potassium cadmium aluminum phosphide (KCdAlP2) (P2/m, no. 10); r2SCAN; unit cell volume (Z = 2): 237.9 Å³
Pb2CdSSe2 (Imm2); r2SCAN; volume of the unit cell (12 atoms): 315.8 Å³
FeP4O11 (P-1); r2SCAN+U; unit cell volume (Z = 4): 816.0 Å³; volume per atom: 12.75 Å³
TiGe (Pnma); PBEsol; conventional cell volume: 124.9 Å³; number of formula units Z: 4